First-principles data

At the r2SCAN+rVV10 level, CsRbK2Pt2 (P-3m1, no. 164) shows a mass density of 6.07 g/cm3 and an E_coh of 2.62 eV/atom.
According to r2SCAN meta-GGA, Rb3MgH5 (Immm, no. 71) has a mass density of 2.73 g/cm3 and an E_coh of 2.03 eV/atom.
According to r2SCAN+rVV10, Na2PtTe (Cmcm, no. 63) has a mass density of 6.55 g/cm3, a signed distance to the hull of all other phases (positive above) of 154 meV per atom, an E_coh of 3.40 eV/atom and a N(EF) of 0.12 per eV per atom.
At the r2SCAN meta-GGA level, Sb2O3 (R3m, no. 160) shows a mass density of 4.31 g/cm3 and an E_coh of 3.99 eV/atom. When Sb2O3 (phase not stated) is measured, the density is 5.5 g/cm³ (specific gravity, commercial pigment or extender grade) and the cohesive energy is 4.14 eV per atom (heats of formation).
According to r2SCAN+rVV10, K2MgSnTe4 (I-42m, no. 121) has a mass density of 4.49 g/cm3, a signed distance to the hull of all other phases (positive above) of -25 meV per atom and an E_coh of 3.04 eV/atom.
According to r2SCAN+rVV10, NaPb2Br5 (C2/c, no. 15) has a mass density of 5.90 g/cm3, a signed distance to the hull of all other phases (positive above) of 7 meV per atom and an E_coh of 3.08 eV/atom.
According to r2SCAN+rVV10, LaScOSe2 (C2/m, no. 12) has a mass density of 5.74 g/cm3, a signed distance to the hull of all other phases (positive above) of 55 meV per atom and an E_coh of 6.11 eV/atom.
At the r2SCAN meta-GGA level, NbTc2Al (Fm-3m, no. 225) shows a mass density of 8.73 g/cm3, a signed distance to the hull of all other phases (positive above) of 36 meV per atom, an E_coh of 6.05 eV/atom and a N(EF) of 0.90 per eV per atom.
According to r2SCAN+U, Li2U4O13 (I4/mmm, no. 139) has a mass density of 6.52 g/cm3 and a signed distance to the hull of all other phases (positive above) of 24 meV per atom.
At the r2SCAN+U level, Li2Ni2CoO5 (C2/m, no. 12) shows a mass density of 5.37 g/cm3, a signed distance to the hull of all other phases (positive above) of 34 meV per atom and a N(EF) of 0.21 per eV per atom.
According to r2SCAN meta-GGA, BaPbF6 (C2/m, no. 12) has a mass density of 6.37 g/cm3, a signed distance to the hull of all other phases (positive above) of 16 meV per atom and an E_coh of 4.21 eV/atom.
At the DFT (PBEsol) level, TiWN (P3m1) shows a mass density of 11.41 g/cm3, an average nearest-neighbor distance of 2.073 angstrom, a lattice constant a of 2.979 angstrom, a lattice constant c of 4.652 angstrom and a mean distance between the nitrogen site and the 6 closest atoms of 2.081 angstrom.
According to r2SCAN meta-GGA, HfFeP (P-62m, no. 189) has a mass density of 10.49 g/cm3, a signed distance to the hull of all other phases (positive above) of -17 meV per atom, an E_coh of 5.78 eV/atom and a N(EF) of 0.28 per eV per atom.
At the r2SCAN meta-GGA level, ZnMnCrO4 (P43, no. 78) shows a mass density of 5.37 g/cm3 and an E_coh of 4.90 eV/atom. When ZnMnCrO4 (I41/amd) is measured, the density is 5180 kg/m³.
According to r2SCAN meta-GGA, Ca5CdPb3 (P63/mcm) has a mass density of 5.70 g/cm3, a signed distance to the hull of all other phases (positive above) of 35 meV per atom, an E_coh of 2.83 eV/atom and a N(EF) of 0.67 per eV per atom.
At the r2SCAN meta-GGA level, LiBi(BO3)2 (R-3, no. 148) shows a mass density of 5.44 g/cm3, a signed distance to the hull of all other phases (positive above) of 60 meV per atom and an E_coh of 5.29 eV/atom.
At the DFT (PBE) level, Sm3Rh2 (R-3, no. 148) shows a mass density of 8.79 g/cm3, a signed distance to the hull of all other phases (positive above) of -1 meV per atom and a N(EF) of 0.64 per eV per atom.
At the DFT (PBE) level, NdTeBr (Pmmn) shows a mass density of 4.63 g/cm3.
At the r2SCAN+U+rVV10 level, TiVBr2Cl2 (P2/m, no. 10) shows a mass density of 3.72 g/cm3.
At the r2SCAN+rVV10 level, Rb2PbCrCl6 (P-1) shows a mass density of 3.81 g/cm3, a signed distance to the hull of all other phases (positive above) of 27 meV per atom and an E_coh of 3.45 eV/atom.
At the r2SCAN meta-GGA level, SrBeSi2N4 (P-62c, no. 190) shows a mass density of 3.60 g/cm3, a signed distance to the hull of all other phases (positive above) of -49 meV per atom and an E_coh of 5.70 eV/atom.
According to r2SCAN+rVV10, KTlAl2Se4 (I422) has a mass density of 4.97 g/cm3, a signed distance to the hull of all other phases (positive above) of 10 meV per atom and an E_coh of 3.79 eV/atom.
At the r2SCAN+U level, TaVF7 (Cmcm, no. 63) shows a mass density of 4.87 g/cm3 and a signed distance to the hull of all other phases (positive above) of 100 meV per atom.
At the r2SCAN+D4 level, ScGaCl4 (P2/c, no. 13) shows a mass density of 2.64 g/cm3.